## (11-3) monoclinic Y<sub>2</sub>CuFeO<sub>6</sub> surface in P2<sub>1</sub>/c, top layer O, then 3 O, from the bulk band edges
r2SCAN+U results
surface electron affinity χ: 5.23 eV

## Sc4MgIr2Cu in R-3m
r²SCAN results
shortest Sc–Cu bond length: 2.74 Å
shortest Sc–Ir bond length: 2.79 Å
shortest Sc–Mg bond length: 2.87 Å

## orthorhombic ErCoSn in Pnma
r²SCAN results
DOS at the Fermi level: 0.53 per eV per atom

## tetragonal TlInSe<sub>2</sub>, based on the r²SCAN-rVV10 crystal structure
HSE06 with spin-orbit coupling results
calculated minimum direct band gap: 0.89 eV
experimental value: smallest direct gap 1.36 eV (TlSe type, single crystal, forbidden direct transition, extrapolated to zero pressure, optical absorption)